1. Fe₅Al (Cmmm, no. 65): r²SCAN net magnetization 2.14 μB per atom
2. CsLaRu4As4 (P4mm): r²SCAN (remark: the magnetic order is undecided) net magnetization 0.00 μB per atom
3. NiAl₂GeO₆ (R3, no. 146): r2SCAN+U net magnetization 0.00 μB per atom
4. KOsOCl₄ (C2/m, no. 12), under uniaxial strain of +1.6% in the [010] direction: DFT-LDA net magnetization 0.00 μB per atom
5. K₆Fe₂O₅ (Cm, no. 8): r2SCAN+U net magnetization 0.00 μB per atom
6. Co₂Pt₄AuCu (P4mm, no. 99), -3% equibiaxial strain in (110): r²SCAN net magnetization 0.67 μB per atom
7. orthorhombic palladium disulfide: rev-vdW-DF2 net magnetization 0.00 μB per atom
8. CsAgUTe₃ (Cmcm, no. 63): r2SCAN+rVV10 net magnetization 0.00 μB per atom